DFT results

1. Tl2PbCl2F2 (space group I4/mmm): r2SCAN+rVV10 shifted to the HSE06 gap ordinary refractive index at 589 nm 2.04, refractive index along the c axis at 589 nm 2.22
2. F6 K1 Re1 Tl1 (space group P-31c): r2SCAN shifted to the HSE06 gap ordinary refractive index at 589 nm 1.60, refractive index along the c axis at 589 nm 1.58